* Na1 S2 Y1 (space group R3̄m, no. 166), under an applied pressure of 2 GPa: PBEsol lowest zone-centre optic mode frequency (negative when imaginary) 142.9 cm^-1, average linear CTE at 300 K 13.97 ppm/K, Grüneisen coefficient at a temperature of 300 K 1.318, isobaric heat capacity at 300 K 93.60 J/(mol K), standard entropy at 298.15 K 116.20 J/(mol K)
* Al2 S2 Te1 (space group I4₁md, no. 109): a learned potential, harmonic, on a structure that the potential relaxed and DFT didn't MLIP ratio of the top to the bottom of the first phonon gap (1 if gapless) 1.09, vibrational zero-point energy calculated with a machine learning force field 47.4 meV per atom, S_vib (298 K, MLIP) 138.5 J/(mol K)
* NaCl-type BaSe: PBE average linear CTE at 300 K 15.51 ppm/K, Grüneisen coefficient at a temperature of 300 K 1.519, isobaric heat capacity at 300 K 50.06 J/(mol K), standard entropy at 298.15 K 93.54 J/(mol K); vs experiment: standard entropy 90.8 J/(mol K) (B1, 298.15 K)
* As2 B1 Ga1 (space group I4̄2d, no. 122): PET-OMAD, harmonic (on a structure that the potential relaxed and DFT didn't) MLIP ratio of the top to the bottom of the first phonon gap (1 if gapless) 1.95, vibrational zero-point energy calculated with a machine learning force field 53.3 meV per atom, S_vib (298 K, MLIP) 98.8 J/(mol K), harmonic heat capacity at 298 K by a learned potential 82.8 J/(mol K)
* As1 B2 Mg2 Pd1 Rh4 (space group P4/mbm, no. 127): PBEsol, quasi-harmonic to first order, at constant pressure, with the electrons' part, if any heat capacity at constant pressure at 300 K by PBEsol 229 J/(mol K)
* ordered In₀.₅Al₀.₅N (space group R3m, no. 160): PET-OMAD-S (machine-learned potential) standard entropy at 298.15 K 33.40 J/(mol K)
* ordered Sc₀.₇₅In₀.₂₅N (space group I4/mmm, no. 139): PET-OMAD-S (machine-learned potential) lowest zone-centre optic mode frequency (negative when imaginary) 169.1 cm^-1, average linear CTE at 300 K 8.952 ppm/K, linear thermal expansion coefficient perpendicular to the c axis at 300 K 9.291 ppm/K, linear thermal expansion coefficient parallel to the c axis at 300 K 8.273 ppm/K, Grüneisen coefficient at a temperature of 300 K 1.857, isobaric heat capacity at 300 K 39.74 J/(mol K)
* Cl3 O1 Re1 (space group C2/m, no. 12): a learned potential, harmonic, at constant volume, on a structure that the potential relaxed and DFT didn't harmonic heat capacity at 298 K by a learned potential 108.0 J/(mol K)
* S2 Tl1 Y1 (space group R3̄m, no. 166): PET-OMAD-S (machine-learned potential) standard entropy at 298.15 K 158.16 J/(mol K)
* c-Si: PET-OMAD-S (machine-learned potential) average linear CTE at 300 K 2.073 ppm/K, Grüneisen coefficient at a temperature of 300 K 0.329, isobaric heat capacity at 300 K 20.10 J/(mol K), standard entropy at 298.15 K 20.08 J/(mol K); vs experiment: linear thermal expansion coefficient 2.5 10⁻⁶/K (diamond cubic, 298 K), Grüneisen parameter 0.44 (diamond), heat capacity 19.8 J/(mol K) (diamond, 298 K), standard entropy 4.497 cal/(mol K) (diamond, 298 K)
* MgZn2Te3 (space group I-4m2): PBEsol lowest zone-centre optic mode frequency (negative when imaginary) 44.09 cm^-1, average linear CTE at 300 K 6.880 ppm/K, Grüneisen coefficient at a temperature of 300 K 0.695, isobaric heat capacity at 300 K 143.70 J/(mol K), standard entropy at 298.15 K 242.58 J/(mol K)
* Rb1 Te4 (space group P2₁/c, no. 14): a learned potential, harmonic, on a structure that the potential relaxed and DFT didn't MLIP ratio of the top to the bottom of the first phonon gap (1 if gapless) 1.09, vibrational zero-point energy calculated with a machine learning force field 15.1 meV per atom, S_vib (298 K, MLIP) 265.0 J/(mol K)